Computed values

Formula; Space group; Method; D(EF) [per eV per atom]
CuRh₂Ca₃; P4/mmm; r2SCAN; 0.40
In₂Rh₂Mg₇; Immm; r2SCAN; 0.33
GaFeSrP; P4/nmm; r2SCAN; 0.45
Ga₃PdZr₂; P6₃/mmc; r2SCAN; 0.42